Simulation summary

Formula  Space group  Theory  Average volume per atom [A^3/atom]
trigonal Mo2Al  P-3m1  GAM  15